DFT results

When HfZrZnN (hafnium zirconium zinc nitride) (Cmcm) is calculated with r²SCAN, the energy above hull is 69 meV/atom, the cohesive energy is 5.68 eV/atom, the states at Fermi level is 0.42 per eV per atom, the unenhanced Sommerfeld coefficient is 3.92 mJ/(mol K²), the density is 9.47 g/cm³ and the formation energy with spin-orbit coupling is -1.100 eV/atom.
When Y$_{6}$PdGe$_{2}$ (yttrium palladium germanide) (P$\bar{6}$2m) is calculated with r²SCAN, the energy above hull is 68 meV/atom, the cohesive energy is 4.76 eV/atom, the states at Fermi level is 0.67 per eV per atom, the unenhanced Sommerfeld coefficient is 14.13 mJ/(mol K²) and the density is 5.60 g/cm³.
We ran r²SCAN on ScRu$_{2}$Al$_{10}$ intermetallic (Cmcm) and found that its energy above hull is 3 meV/atom, its cohesive energy is 4.56 eV/atom, its states at Fermi level is 0.29 per eV per atom, its unenhanced Sommerfeld coefficient is 9.0 mJ/(mol K²) and its density is 4.19 g/cm³.
We ran r2SCAN+rVV10 on LaMgBi$_{2}$ intermetallic (P4/mmm) and found that its energy above hull is 145 meV/atom, its cohesive energy is 3.44 eV/atom, its states at Fermi level is 0.52 per eV per atom, its unenhanced Sommerfeld coefficient is 4.88 mJ/(mol K²), its density is 8.27 g/cm³ and its formation energy with spin-orbit coupling is -0.648 eV/atom.
We ran r2SCAN+rVV10 on WMo$_{3}$Te$_{2}$S$_{6}$ (P$\bar{6}$m2) and found that its energy above hull is 63 meV/atom, its cohesive energy is 4.89 eV/atom, its states at Fermi level is 0.06 per eV per atom, its unenhanced Sommerfeld coefficient is 1.8 mJ/(mol K²), its density is 6.45 g/cm³ and its formation energy with spin-orbit coupling is -0.729 eV/atom.
We ran r²SCAN on MgSc$_{4}$Se$_{5}$ (magnesium scandium selenide) (I4/m) and found that its energy above hull is 64 meV/atom, its cohesive energy is 4.75 eV/atom, its states at Fermi level is 0.54 per eV per atom, its unenhanced Sommerfeld coefficient is 12.8 mJ/(mol K²) and its density is 4.88 g/cm³.
We ran r²SCAN on Pd$_{4}$SbAs (Cmc2$_{1}$) and found that its energy above hull is 0.0 meV/atom, its cohesive energy is 4.05 eV/atom, its states at Fermi level is 0.27 per eV per atom, its unenhanced Sommerfeld coefficient is 3.78 mJ/(mol K²), its density is 10.36 g/cm³ and its formation energy with spin-orbit coupling is -0.411 eV/atom.
When La2Pd4Zn5 (Fmmm) is calculated with r²SCAN, the energy above hull is 13 meV/atom, the cohesive energy is 3.53 eV/atom, the states at Fermi level is 0.43 per eV per atom, the unenhanced Sommerfeld coefficient is 11.0 mJ/(mol K²) and the density is 8.22 g/cm³.
When VCr$_{2}$Mn intermetallic (I4/mmm) is calculated with r²SCAN, the energy above hull is 23 meV/atom, the cohesive energy is 3.81 eV/atom, the states at Fermi level is 0.21 per eV per atom, the unenhanced Sommerfeld coefficient is 1.96 mJ/(mol K²) and the density is 6.60 g/cm³.
We ran r²SCAN on Cu$_{3}$Si (copper silicide) (Fm$\bar{3}$m) and found that its energy above hull is 69 meV/atom, its cohesive energy is 4.09 eV/atom, its states at Fermi level is 0.21 per eV per atom, its unenhanced Sommerfeld coefficient is 2.00 mJ/(mol K²) and its density is 7.77 g/cm³.
We ran r²SCAN on Gd$_{3}$Mn$_{2}$C$_{6}$ (gadolinium manganese carbide) (P6$_{3}$/m) and found that its energy above hull is 9 meV/atom, its cohesive energy is 6.16 eV/atom, its states at Fermi level is 0.22 per eV per atom, its unenhanced Sommerfeld coefficient is 5.7 mJ/(mol K²) and its density is 7.47 g/cm³.
We ran r²SCAN on Ti$_{3}$PdAu intermetallic (I4mm) and found that its energy above hull is 72 meV/atom, its cohesive energy is 4.72 eV/atom, its states at Fermi level is 0.57 per eV per atom, its unenhanced Sommerfeld coefficient is 6.65 mJ/(mol K²), its density is 8.92 g/cm³ and its formation energy with spin-orbit coupling is -0.421 eV/atom.